Calculated properties

Compound  Symmetry  Method  Remark  Total spin moment per formula unit [μB]
ThTaON2  Pnma  r2SCAN  -  0.00
CaZnGe (calcium zinc germanide)  P63/mmc, #194  r2SCAN  -  0.00
Li3Fe2NiO6  C2/m  PBE+U  another spin order may be lower  11.00
TiVO4 (titanium vanadium oxide)  Imm2, #44  PBE  -  0.99
La3Si3F2  Cmcm, #63  r²SCAN+rVV10  the magnetic order is undecided  0.73
Al2GeTe  I-42d  r²SCAN+rVV10  -  0.00
GdAgS2 (gadolinium silver sulfide)  I41md, #109  HSEsol  other calculations of this phase find no net moment  7.0
Zr4AlC3  P63/mmc  r²SCAN+rVV10  -  0.00